First-principles data

With r²SCAN+rVV10, we obtain for I4/mmm In (110) grown on Fm3̄m TaN (100), coincidence cell 2 a work of separation of 1.22 J/m², a shortest distance across of 2.91 Å and a contact potential of 0.963 eV. With r²SCAN, we obtain for double perovskite Ba₂DySbO₆ a density of states within about 0.4 eV of the Fermi level of 0.408 states/eV per atom, a spin polarisation near the Fermi level of -100 % and a largest spin moment on one atom of 4.886 μB. With r²SCAN, we obtain for TiWP₂ (Imm2) a colour CIELAB (L*) of 77, a colour CIELAB (a*) of -1, a colour CIELAB (b*) of 4 and a colour CIELAB (C*) of 4. Calculations on CaCrSi₂O₆ (C2/c) with r²SCAN+U yield a mean spins with what they induce (Cr) of 4 μB. With r²SCAN+rVV10, we obtain for K₇O₂I₂Cl (I4/mmm) a field gradient Vzz (O) of 0.135 ×10²¹ V/m², a field gradient's asymmetry (O) of 0.00, a quadrupole coupling size (O) of 0.083 MHz, a highest NQR line (O) of 0.025 MHz, a field gradient Vzz (I) of -0.53 ×10²¹ V/m² and a field gradient's asymmetry (I) of 0.00. With r²SCAN+rVV10, we obtain for Sn₃PS₄Cl₃ (R3) a field gradient Vzz (Sn) of -14.0 ×10²¹ V/m², a field gradient's asymmetry (Sn) of 0.52, a field gradient Vzz (P) of 2.95 ×10²¹ V/m², a field gradient's asymmetry (P) of 0.00, a field gradient Vzz (Cl) of 13.3 ×10²¹ V/m² and a field gradient's asymmetry (Cl) of 0.28. Calculations on Ac₄N₂Se₂S (C2/m) with r²SCAN+rVV10 shifted to the HSE06 gap yield a refractive index at 589 nm (along b) of 2.66, a refractive index at 589 nm (at 10° from c) of 2.69 and a refractive index at 589 nm (at 30° from a) of 2.77. With HSE06, we obtain for CsCdInS3 (C2/c) a calculated band gap of 3.00 eV. Calculations on Ba₂ZnSc(BO₃)₃ (P1̄) (at 600 K) with r²SCAN yield a lattice thermal conductivity (a) of 1.2 W/(m K), a lattice thermal conductivity (b) of 1.4 W/(m K) and a lattice thermal conductivity (c) of 1.5 W/(m K). Calculations on GaAl5Sb6 (Pmm2) with DD-PBE0 yield a calculated smallest direct gap of 1.431 eV. Calculations on YbTe3O8 (P-1) with r²SCAN yield a states at the Fermi level of 0.46 per eV per atom. With r²SCAN+rVV10, we obtain for the Mössbauer hyperfine parameters of 121Sb in rhombohedral antimony an isomer shift against InSb (Sb) of -2.62 mm/s, a quadrupole coupling (Sb) of 2.61 mm/s, a field gradient Vzz (Sb) of -5.95 ×10²¹ V/m² and a field gradient's asymmetry (Sb) of 0.00. With LDA, we obtain for CsRbNaP (P6₃mc) (remark: doubtful) a hole mass (harmonic mean over directions) of 2.946 m_e. Calculations on C₂H₆BiN₉OS (P1̄) with r²SCAN+rVV10 yield an electrons per atom (filled shells, S 3p) of 2.7 and a band centre from the valence band top (filled shells, S 3p) of -4.81 eV. With r²SCAN+D3(BJ), we obtain for TiSn₂NbS₈ (P3m1) an elastic constant C33 of 37.03 GPa, an elastic constant C44 of 10.81 GPa and a Poisson's ratio (Hill average) of 0.231. With r²SCAN+rVV10, we obtain for R3̄m Ti₈C₅ (011̄2) grown on Fm3̄m MgO (100) a shortest distance across of 2.12 Å and an interface dipole of 2.18 eV. With r²SCAN, we obtain for Y₃Cu (Pnma) a formation energy of -0.11 eV/atom. With r²SCAN, we obtain for PbSbO2Cl (Cmcm) an electronic permittivity of 5.18, an ionic permittivity of 21.9, a refractive index of 2.28, a birefringence of 0.107, a reflectance below the gap of 0.152 and an electronic polarisability of 13.2 Å³ per formula unit. Experiment gives it a refractive index of 2.35 (nadorite, single crystal, at 671 nm, lithium light). Calculations on Tl2Sn(BO3)2 (R-3m) with r²SCAN+rVV10 yield an electron density of states mass of 0.65 m_e, an effective density of conduction states at 300 K of 1.3e+19 per cm³, a distance to the next conduction band of 0.86 eV, a hole mass of 2.0 m_e, a hole density of states mass of 3.7 m_e and an effective density of valence states at 300 K of 1.8e+20 per cm³. Calculations on BaZn₂(PO₄)₂ (P2₁/c) with r²SCAN yield a mean phonon frequency (Ba) of 94 cm-1, a mean phonon frequency (Zn) of 189 cm-1, a mean phonon frequency (P) of 642 cm-1 and a mean phonon frequency (O) of 503 cm-1. Calculations on LaY₂Co₂B₂N₃ (I4/mmm) with r²SCAN yield an elastic constant (C11) of 296 GPa, an elastic constant (C12) of 130 GPa, an elastic constant (C13) of 117 GPa, an elastic constant (C33) of 283 GPa, an elastic constant (C44) of 90.3 GPa and an elastic constant (C66) of 125 GPa. With HSE06 + spin-orbit coupling, we obtain for positive charge carriers (holes) in Li(NH₃)I (Cmc2₁) a highest power factor over relaxation time (300 K) of 7.8 ×10¹⁰ W/(m K² s), a highest power factor over relaxation time (600 K) of 18 ×10¹⁰ W/(m K² s) and a highest power factor over relaxation time (900 K) of 24 ×10¹⁰ W/(m K² s). With r²SCAN, we obtain for terbium metaborate (TbB₃O₆) (Pbcn) (remark: without LO-TO splitting) a highest zone-center phonon of 1549 cm-1. Calculations on low-barium disilicate with r²SCAN yield a thermal expansion at 300 K (a) of 11.9 ppm/K, a thermal expansion at 300 K (b) of 7.9 ppm/K and a thermal expansion at 300 K (c) of 16.2 ppm/K. Experimentally, it has a linear thermal expansion coefficient of 14.1 10⁻⁶/K. Calculations on C13H14N4O4 (P-1) with r²SCAN+rVV10 yield an electrons per atom (filled shells, N 2p) of 3.3 and a band centre from the valence band top (filled shells, N 2p) of -5.15 eV. With r²SCAN, we obtain for Ti₆RhSb₂ (P6̄2m) a resistivity times mean free path along worst axis of 47.1 ×10⁻¹⁶ Ω m². With r²SCAN+rVV10, we obtain for TlZnSnCl₅ (C2/c) an energy above hull of 54 meV/atom, a cohesive energy of 3.02 eV/atom, a density of 3.99 g/cm³ and a formation energy with spin-orbit coupling of -1.230 eV/atom. With r²SCAN, we obtain for YbCuGa₃ (C2/m) an elastic constant (C44) of 38.5 GPa, an elastic constant (C55) of 37.6 GPa, an elastic constant (C66) of 42.4 GPa, an elastic constant (C15) of -5.2 GPa, an elastic constant (C25) of 12.9 GPa and an elastic constant (C35) of 4.0 GPa. With r²SCAN, we obtain for the (011̄8) facet of ordered Mg₀.₅Hg₀.₅S (R3m) (HgS (out of MgHgS₂) termination above MgHgS₂, from the bulk band edges) a surface ionization energy of 6.20 eV. With r²SCAN, we obtain for MgAl₂TeO₆ (C2/c) (at 600 K) a cubic forces at classical thermal displacements percent of harmonic of 20, a four phonon percent of heat carrying phonons scattering of 8 and a tunnelling percent of conductivity of 15. Calculations on Rb₂Ga₂As₂O (C2/m) with r²SCAN+rVV10 yield an energy above hull of 2 meV/atom, a cohesive energy of 3.39 eV/atom and a density of 4.73 g/cm³. Calculations on Ti₅Co₂ (C2/c) with r²SCAN yield a unscreened plasma energy of free electrons of 1.58 eV, a least unscreened plasma energy over polarisations of 1.18 eV, a lowest plasmon of 15.73 eV, a sunlight absorbed by an opaque piece of 42 %, a daylight through a 10 nm film of 18 % and a width of hyperbolic range of 0.00 eV.